Crystal  Symmetry  System  Theory  Remark  Result
Ca$_2$SiB$_2$O$_7$  P$\bar{4}$2$_1$m, No. 113  hole transport  HSE06+SOC  The holes are so heavy that they may hop rather than move in bands, which the calculation assumes  Seebeck coefficient at room temperature and a carrier concentration of 1e+18 cm⁻³ 807 μV/K; Seebeck coefficient at room temperature and a carrier concentration of 1e+19 cm⁻³ 609 μV/K; Seebeck coefficient at room temperature and a carrier concentration of 1e+20 cm⁻³ 411 μV/K; Seebeck coefficient at room temperature and a carrier concentration of 1e+21 cm⁻³ 213 μV/K
Na$_2$TeBr$_6$  R$\bar{3}$, No. 148  -  r2SCAN+rVV10  -  hole effective mass in the ab plane 8.2 m_e; c-axis hole effective mass 5.8 m_e
VCsTeO$_6$  Ima2, No. 46  -  r2SCAN  -  formation energy -1.91 eV per atom
Ca$_5$Li$_2$F$_{12}$  C2/m, No. 12  -  r2SCAN shifted to the HSE06 gap  -  RI at 589 nm (along b) 1.43; refractive index at 589 nm nearly normal to the bc plane 1.44; RI at 589 nm (3° from the c axis) 1.45
RuPd3Ge2Si2  P4mm  -0.75% biaxial strain in the (001) plane  PBEsol  -  D(E) averaged from about 0.2 eV below to about 0.2 eV above E$_F$ 0.265 states/eV per atom; electron spin polarization in an energy window around E$_F$ 21.00 %; largest atomic spin magnetic moment 0.437 Bohr magnetons; energy difference ΔE with respect to the unstrained lattice 1.423 meV per atom; mean in-plane stress σ$_∥$ (positive = tensile) -1.979 GPa
CuAcSrO$_4$  Cmcm, No. 63  -  r2SCAN  -  formation energy -2.48 eV per atom
MgCoZn4O6  P3  -  r2SCAN  -  net magnetic moment μ 0.25 μ_B/atom
RbKH2S2O6  P1  -1.5% uniaxial strain along [001]  mBEEF  -  computed bandgap 5.57 eV